ZrRhPdAl (F-43m, No. 216) by DFT (PBEsol) → volume of the unit cell 253.4 Å³, number of atoms in the cell 16
NbAu2Ag (P4/mmm, No. 123) by r²SCAN+SOC → volume of the unit cell (4 atoms) 69.19 Å³
InSnBi (F-43m, No. 216) by PET-OMAD-S (machine-learned potential) → volume of the unit cell (12 atoms) 388.5 Å³
fcc Fe (Fm-3m, No. 225) by DFT (PBEsol) (remark: not the ground state; doubtful) → volume of the unit cell 39.58 Å³, number of atoms in the cell 4
CsSnI3 (Pnma, No. 62) by DFT (PBE) (remark: it relaxed far from the starting structure) → volume of the unit cell 971.4 Å³, number of atoms in the cell 20
MgZr2Rh (P4mm, No. 99) by hybrid DFT (HSE06) → volume of the unit cell (Z = 1) 78.19 Å³
Pb (Fm-3m, No. 225) by DFT (PBEsol) → volume of the unit cell (4 atoms) 119.4 Å³, volume per atom 29.84 Å³
CuZn7Al7GeP8S8 (Cm, No. 8) by hybrid DFT (HSE06) → volume of the unit cell 1284 Å³, number of formula units Z 2
Pt3Cu (Pmmm, No. 47) by DFT (PBE) → volume of the unit cell (Z = 1) 59.22 Å³
Cs2SrSe2O8 (R-3m) by MS0 → volume of the unit cell (hexagonal axes, Z = 3) 714.9 Å³
Ba2VO3F (P4/nmm) by PBE+U → volume of the unit cell (14 atoms) 228.2 Å³
C6H16O14 (P-1) by rVV10 → volume of the unit cell (36 atoms) 265.0 Å³